r2SCAN0 run on As2Ru2SeTe (space group P-1), at 4 GPa finished: theoretical smallest valence-to-conduction band gap at the same k-point = 2.673 eV
HSE run on Cs3RbTe2 (space group P-4m2) finished: theoretical smallest valence-to-conduction band gap at the same k-point = 2.570 eV
HSE run on Br6HfSe2Zn3 (space group P2_1/c) finished: theoretical smallest valence-to-conduction band gap at the same k-point = 3.300 eV
evGW0@r2SCAN run on W2SSe2Te (space group P3m1), +1.6% biaxial strain in the (0001) plane finished: theoretical smallest valence-to-conduction band gap at the same k-point = 1.200 eV
HSE run on CaPb2Se4Sr (space group P2/m) finished: theoretical smallest valence-to-conduction band gap at the same k-point = 2.052 eV, direction-averaged hole mass mh (harmonic mean) = 0.323 m_0
MS2 run on In2Ga2AlAs5 (space group R3m), on the lattice of In2Ga2AlP5 finished: theoretical smallest valence-to-conduction band gap at the same k-point = 0.718 eV
r²SCAN run on Al2Ga2P2AsSb (space group Pmm2) finished: theoretical smallest valence-to-conduction band gap at the same k-point = 0.966 eV
WC run on ScAl5B2N8 (space group P3m1) finished: theoretical smallest valence-to-conduction band gap at the same k-point = 2.229 eV